Formula & Symmetry & Theory & Remark & Net magnetic moment [μB per formula unit] \\
\hline
trigonal MnHfSb$_2$ & P$\bar{3}$m1 & mTASK & - & 4.59 \\
rhombohedral CaSnF$_6$ & R$\bar{3}$ & r²SCAN & - & 0.00 \\
monoclinic cesium uranyl chloride & C2/m & r²SCAN & - & 0.00 \\
tetragonal TiSiS & I4/mmm & GGA-PBEsol & - & 0.00 \\
hexagonal MnTa$_3$Se$_6$ & P6$_3$22 & r2SCAN+rVV10 & - & 4.38 \\
orthorhombic TiVO$_4$ & Cmmm & GGA-PBE & - & 1.00 \\
tetragonal K$_{4}$RbCl$_{5}$ & No. 83 & r2SCAN+rVV10 & - & 0.00 \\
orthorhombic CsBiFe$_2$O$_5$ & Pmc2$_1$ & r2SCAN+U & - & 0.00 \\
orthorhombic CoGeSb & Pbca & GGA-PBE & - & 0.00 \\
Ca6Al2N & I4/mmm & r²SCAN & - & 1.66 \\
layered lithium chromium oxide & R$\bar{3}$m & r²SCAN & other calculations of this phase find no net moment & 3.0 \\
trigonal Zn$_{20}$W$_6$ON$_{24}$Te & P3 & r²SCAN & - & 0.00 \\
Cd11Zn4AlPTe15 & Cm & HSEsol & - & 0.00 \\
CaCl2-type calcium bromide & Pnnm & r2SCAN+rVV10 & - & 0.00 \\
orthorhombic Tm$_2$TeS$_2$ & Immm & r2SCAN+rVV10 & 4f moments left out & 0.00 \\
tetragonal LiMo$_2$O$_6$ & P4$_2$/mnm & r²SCAN & the magnetic order is undecided & 0.42 \\